DFT results

## LiTl$_{2}$MoCl$_{6}$ [R$\bar{3}$m]
r2SCAN+U+rVV10 shifted to the HSE06 gap results
refractive index extrapolated to infinite wavelength: 2.06
electronic part of the relative permittivity (ε$_{el}$): 4.25
refractive index n (λ = 589 nm): 2.13
Δn (long-wavelength limit): 0.013
refractive-index anisotropy at 589 nm: 0.016
Abbe value: 20

## C21H21NO [P1]
r2SCAN+rVV10 shifted to the HSE06 gap results
refractive index extrapolated to infinite wavelength: 1.82
electronic part of the relative permittivity (ε$_{el}$): 3.30
refractive index n (λ = 589 nm): 1.89
Δn (long-wavelength limit): 0.272
refractive-index anisotropy at 589 nm: 0.340
Abbe value: 14